Q: What does r²SCAN give for Hf6CrSb2 [P-62m, #189]?
A: The cell volume V is 189.4 Å³ and the number of formula units Z is 1.

Q: What does r²SCAN give for chalcopyrite GaAlAs2?
A: The cell volume V is 365.1 Å³ and the number of formula units Z is 4.